First-principles data

Compound, Symmetry, Functional, Result
monoclinic Br3CaH3S, Cm, r²SCAN+rVV10, nearest-neighbour bond length d(H–S) 1.37 angstrom; nearest-neighbour bond length d(H–Br) 2.15 angstrom; nearest-neighbour bond length d(Ca–Br) 2.84 angstrom
Hf2Rh3Zn2, C2/m, r²SCAN, nearest-neighbour bond length d(Rh–Zn) 2.56 angstrom; nearest-neighbour bond length d(Hf–Rh) 2.67 angstrom
orthorhombic Al9La3Zn2, Immm, r²SCAN, nearest-neighbour bond length d(Zn–Al) 2.58 angstrom; shortest Al–Al bond length 2.68 angstrom; nearest-neighbour bond length d(La–Al) 3.23 angstrom
cubic F6Fr2KSm, Fm-3m, r²SCAN, nearest-neighbour bond length d(Sm–F) 2.24 angstrom; nearest-neighbour bond length d(K–F) 2.57 angstrom; nearest-neighbour bond length d(Fr–F) 3.40 angstrom
VCoNi2, Amm2, r²SCAN, nearest-neighbour bond length d(Co–Ni) 2.46 angstrom; shortest Ni–Ni bond length 2.47 angstrom; nearest-neighbour bond length d(V–Co) 2.47 angstrom; nearest-neighbour bond length d(V–Ni) 2.47 angstrom
tetragonal AlFeHf4, P4/mcc, r²SCAN, nearest-neighbour bond length d(Hf–Fe) 2.63 angstrom; shortest Al–Al bond length 2.78 angstrom
monoclinic Pt7Sc3Si4, C2/m, r²SCAN, nearest-neighbour bond length d(Pt–Si) 2.32 angstrom; nearest-neighbour bond length d(Sc–Si) 2.86 angstrom
monoclinic BiSn2Te3Y6, C2/m, r²SCAN+rVV10, nearest-neighbour bond length d(Y–Sn) 3.01 angstrom; nearest-neighbour bond length d(Y–Bi) 3.09 angstrom; nearest-neighbour bond length d(Y–Te) 3.12 angstrom
Ce2Pd9Sb3, Cmcm, r²SCAN, nearest-neighbour bond length d(Pd–Sb) 2.61 angstrom; nearest-neighbour bond length d(Ce–Pd) 3.07 angstrom
monoclinic C7H8S, P2_1/c, r²SCAN+rVV10, nearest-neighbour bond length d(C–H) 1.08 angstrom; nearest-neighbour bond length d(H–S) 1.35 angstrom; shortest C–C bond length 1.39 angstrom
triclinic F8RbSn2V, P-1, r²SCAN+U+rVV10, nearest-neighbour bond length d(V–F) 1.91 angstrom; nearest-neighbour bond length d(Sn–F) 2.18 angstrom; nearest-neighbour bond length d(Rb–F) 2.83 angstrom
SrScZn2Ga2, P-3m1, r²SCAN, nearest-neighbour bond length d(Zn–Ga) 2.52 angstrom; nearest-neighbour bond length d(Sc–Zn) 2.89 angstrom; nearest-neighbour bond length d(Sr–Ga) 3.41 angstrom
Cs2Y2Bi2S, I4/mmm, r²SCAN+rVV10, nearest-neighbour bond length d(Y–S) 2.64 angstrom; nearest-neighbour bond length d(Y–Bi) 3.34 angstrom; nearest-neighbour bond length d(Cs–S) 3.55 angstrom
monoclinic Al11LaMn, C2/m, r²SCAN, nearest-neighbour bond length d(Mn–Al) 2.60 angstrom; shortest Al–Al bond length 2.61 angstrom; nearest-neighbour bond length d(La–Al) 3.29 angstrom
Li4BeBr6, Cc, r²SCAN+rVV10, nearest-neighbour bond length d(Be–Br) 2.16 angstrom; nearest-neighbour bond length d(Li–Br) 2.55 angstrom
tetragonal BiCaFSe2, P4/nmm, r²SCAN+rVV10, nearest-neighbour bond length d(Ca–F) 2.38 angstrom; nearest-neighbour bond length d(Bi–Se) 2.63 angstrom
tetragonal LaOSbZn, P4/nmm, r²SCAN, nearest-neighbour bond length d(La–O) 2.41 angstrom; nearest-neighbour bond length d(Zn–Sb) 2.71 angstrom
tetragonal GeRu2Ti, P4/mmm, r²SCAN, nearest-neighbour bond length d(Ru–Ge) 2.62 angstrom; nearest-neighbour bond length d(Ru–Ti) 2.62 angstrom
hexagonal Ba5Ca5Sr, P-6m2, r²SCAN, nearest-neighbour bond length d(Ba–Ca) 3.65 angstrom; shortest Ca–Ca bond length 3.65 angstrom; nearest-neighbour bond length d(Ba–Sr) 4.27 angstrom
orthorhombic N5NbSc4, Immm, r²SCAN, nearest-neighbour bond length d(Nb–N) 2.22 angstrom; nearest-neighbour bond length d(Sc–N) 2.22 angstrom
RhGa2Sn, Cmcm, r²SCAN, nearest-neighbour bond length d(Rh–Sn) 2.61 angstrom; shortest Ga–Ga bond length 2.64 angstrom
hexagonal Fe3Ge2Sn, P6/mmm, r²SCAN, nearest-neighbour bond length d(Fe–Ge) 2.51 angstrom; nearest-neighbour bond length d(Fe–Sn) 2.60 angstrom
vacancy-ordered double perovskite Cl6K2Ti, Fm-3m, r²SCAN+rVV10, nearest-neighbour bond length d(Ti–Cl) 2.34 angstrom; nearest-neighbour bond length d(K–Cl) 3.42 angstrom
monoclinic Ca4Ga2Sn5, P2/m, r²SCAN, shortest Ga–Ga bond length 2.68 angstrom; nearest-neighbour bond length d(Ga–Sn) 2.91 angstrom; shortest Sn–Sn bond length 3.14 angstrom; nearest-neighbour bond length d(Ca–Ga) 3.19 angstrom
tetragonal CaCl2, -, r²SCAN+rVV10, nearest-neighbour bond length d(Ca–Cl) 2.72 angstrom
monoclinic K2MnPu2Se6, C2/m, r²SCAN+rVV10, nearest-neighbour bond length d(Mn–Se) 2.70 angstrom; nearest-neighbour bond length d(Pu–Se) 2.83 angstrom; nearest-neighbour bond length d(K–Se) 3.27 angstrom
orthorhombic FMn3O5, Pmn2_1, r²SCAN+U, nearest-neighbour bond length d(Mn–O) 1.85 angstrom; nearest-neighbour bond length d(Mn–F) 2.03 angstrom
monoclinic At3Rh, C2/m, r²SCAN+rVV10, nearest-neighbour bond length d(Rh–At) 2.75 angstrom
triclinic F3FeO, P-1, r²SCAN+U+rVV10, shortest O–O bond length 1.21 angstrom; nearest-neighbour bond length d(Fe–F) 1.92 angstrom
UIBr2, Cmcm, r²SCAN+rVV10, nearest-neighbour bond length d(U–Br) 3.05 angstrom; nearest-neighbour bond length d(U–I) 3.16 angstrom
ScCo2ZnGe2, P-3m1, r²SCAN, nearest-neighbour bond length d(Co–Ge) 2.38 angstrom; nearest-neighbour bond length d(Co–Zn) 2.47 angstrom; nearest-neighbour bond length d(Sc–Ge) 2.81 angstrom
hexagonal AgPd3Sr2, P6_3/mmc, r²SCAN, nearest-neighbour bond length d(Pd–Ag) 2.81 angstrom; shortest Pd–Pd bond length 2.81 angstrom; nearest-neighbour bond length d(Sr–Pd) 3.28 angstrom